Calculated properties

| Compound | Space group | Method | Result |
|---|---|---|---|
| Cu2 Sc3 Zn3 | P-62m | r2SCAN+SOC | unit cell volume (8 atoms) 137.1 Å³ |
| Hf3 O8 Sn1 | Cmmm | r²SCAN | volume of the conventional unit cell (24 atoms) 298.8 Å³ |
| ordered Hf₁.₅Zr₀.₅BiP | P3m1 | LDA | unit cell volume (8 atoms) 164.2 Å³; volume per atom 20.52 Å³ |
| YSc2Ru | P4/mmm | r²SCAN | unit-cell volume 90.88 Å³; number of formula units Z 1; volume per atom 22.72 Å³ |
| ZnScO2 | R3m | r²SCAN | volume of the unit cell (hexagonal axes, 240 atoms) 2993 Å³; volume per atom 12.47 Å³ |
| Zr2HfMoC4 | P2/m | SevenNet-0 (machine-learned potential) | unit cell volume 98.36 Å³; number of atoms in the cell 8 |
| Li4BaZn3F12 | R32 | r²SCAN | unit cell volume (hexagonal axes) 771.6 Å³; number of formula units Z 3; volume per atom 12.86 Å³ |
| Ba1 Cr1 O2 | P4/mmm | GGA-PBE | cell volume V 62.56 Å³; number of formula units Z 1 |
| Bi4Sc4Se8TeS3 | Pm | PET-MAD-S 1.6+D3(BJ) (machine-learned potential) | volume of the unit cell 521.7 Å³; number of formula units Z 1; volume per atom 26.09 Å³ |
| Co1 Cu2 Ru2 | Immm | PET-OMat-S (machine-learned potential) | unit cell volume (Z = 2) 125.2 Å³ |
| Co1 Ga3 Ho8 | P6₃mc | r²SCAN | unit cell volume (24 atoms) 582.0 Å³ |
| Cu1 Mo1 | R-3m | r²SCAN | cell volume (hexagonal axes, Z = 3) 83.18 Å³ |
| ordered Ba₀.₃₇₅Sr₀.₁₂₅Ca₀.₅ReO₃ | Pmm2 | HSE | unit cell volume 495.6 Å³; number of atoms in the cell 40 |
| MgZn2-type ScOs₂ | - | SCAN | cell volume V 193.9 Å³; number of atoms in the cell 12 |
| Ba₃MgNb₂O₉ (barium magnesium niobate) | P-3m1 | r2SCAN+D4 | unit cell volume 204.5 Å³; number of atoms in the cell 15 |
| B2 O6 Pb1 Sr1 | R-3 | r2SCAN+rVV10 | unit cell volume (hexagonal axes, 30 atoms) 375.3 Å³ |
| B2 RuHf | Pm-3m | LAK | cell volume V 34.96 Å³; number of atoms in the cell 2 |
| BaBi2ZrO6 | R-3 | WC | unit cell volume (hexagonal axes) 520.1 Å³; number of formula units Z 3 |
| K4 O12 Pa1 Pu3 | Im-3m | r2SCAN+U | cell volume (Z = 2) 630.0 Å³ |
| sphalerite zinc telluride | - | GGA-PBEsol | unit cell volume 223.4 Å³; number of atoms in the cell 8 |
| Pt4 Ru1 W5 | P4/mmm | r²SCAN | cell volume (Z = 1) 151.7 Å³ |
| SrPt | Cmcm | r2SCAN+rVV10 | unit cell volume (Z = 4) 207.4 Å³ |
| ScTaPd2Ga2 | Pmc21 | MACE-MPA-0 (machine-learned potential) | volume of the unit cell (12 atoms) 200.0 Å³ |
| InAl3N3As | Cm | MS-PBEl | volume of the unit cell 268.3 Å³; number of atoms in the cell 16 |